DFT results

Formula, Space group, Case, Functional, Result
cupric selenide, P4/nmm, (001) in-plane biaxial strain of +0.8%, DFT (LDA), softest optical mode frequency at q = 0 (negative if unstable) 103.6 1/cm
ZnAlInSe4, I-4, -, DFT (LDA), "orientationally averaged effective hole mass (harmonic average) 0.283 m_0; energy of mixing ΔE_mix (reference states: ZnIn2Se4 and ZnAl2Se4, both in space group I-4) 0.681 meV atom⁻¹"